Within HSE06, as a correction to r2SCAN+rVV10, a LaGeS<sub>3</sub>(10-2) slab in P2<sub>1</sub>/c (remark: about 0.9 eV more on a face of like energy) is found to have an ionization energy of the lowest-energy surface (HSE06) of 5.49 eV and a surface electron affinity χ calculated with HSE06 of 2.64 eV.